Computed values

r²SCAN run on Y2Pt6Si (No. 12) finished: calculated band-gap energy (incl. SOC) = 0.00 eV
HSE06 run on ordered Ge0.125Si0.875C (No. 156) finished: calculated band-gap energy (incl. SOC) = 3.17 eV
r2SCAN+U run on KCu2UBr8 (P-1) finished: calculated band-gap energy (incl. SOC) = 0.00 eV
r2SCAN+rVV10 run on LaEuTe2 (No. 166) finished: calculated band-gap energy (incl. SOC) = 0.00 eV
r²SCAN run on TiIrPtZn (I-4m2) finished: calculated band-gap energy (incl. SOC) = 0.00 eV
HSE06 run on Hf2AuSb3 (No. 115) finished: calculated band-gap energy (incl. SOC) = 0.00 eV
HSE06 run on K2MgPb (No. 63) finished: calculated band-gap energy (incl. SOC) = 0.00 eV
r²SCAN run on Zr10GaSb6 (No. 162) finished: calculated band-gap energy (incl. SOC) = 0.00 eV